DFT results

crystal & space group & case & functional & remark & result \\
\hline
FeRuY$_{5}$ & Cc & double counting: fixed, bands: r2scan, kelvin: 600 & r2SCAN+DMFT at 600 K with a fixed double counting & - & DMFT magnetic-ion character of the band-edge states (lesser of the two edge values, 0 if there is no gap or a broad band defines it) 0.00 % \\
GaNi$_{6}$Pt & P4/mmm & double counting: fixed, bands: pbesol, kelvin: 600 & PBEsol+DMFT at 600 K with a fixed double counting & - & DMFT magnetic-ion character of the band-edge states (lesser of the two edge values, 0 if there is no gap or a broad band defines it) 0.00 % \\
Mn$_{3}$P & I4/mmm & double counting: fixed, bands: r2scan, kelvin: 600 & r2SCAN+DMFT at 600 K with a fixed double counting & - & DMFT magnetic-ion character of the band-edge states (lesser of the two edge values, 0 if there is no gap or a broad band defines it) 0.00 % \\
C$_{2}$Co$_{2}$LaY & Cm & - & PBEsol+DMFT at 600 K with a fixed double counting & - & DMFT magnetic-ion character of the band-edge states (lesser of the two edge values, 0 if there is no gap or a broad band defines it) 0.00 % \\
Co$_{2}$Ni$_{2}$Sn$_{3}$Zr$_{3}$ & I$\bar{4}$m2 & double counting: fixed, bands: r2scan, kelvin: 600 & r2SCAN+DMFT at 600 K with a fixed double counting & - & DMFT magnetic-ion character of the band-edge states (lesser of the two edge values, 0 if there is no gap or a broad band defines it) 0.00 % \\
PtSb$_{2}$SnV$_{2}$ & Cmcm & double counting: fixed, bands: pbesol, kelvin: 600 & PBEsol+DMFT at 600 K with a fixed double counting & - & DMFT magnetic-ion character of the band-edge states (lesser of the two edge values, 0 if there is no gap or a broad band defines it) 0.00 % \\
Ho3Fe2Ge4 & C2/m & - & PBEsol+DMFT at 600 K with a fixed double counting & 4f levels left out; 4f moments left out & DMFT magnetic-ion character of the band-edge states (lesser of the two edge values, 0 if there is no gap or a broad band defines it) 0.00 %; mean persistent Fe moment (DMFT) 0.79 Bohr magnetons \\
Mn3FeB2 & Fmm2 & double counting: fixed, bands: r2scan, kelvin: 600 & r2SCAN+DMFT at 600 K with a fixed double counting & - & DMFT magnetic-ion character of the band-edge states (lesser of the two edge values, 0 if there is no gap or a broad band defines it) 0.00 % \\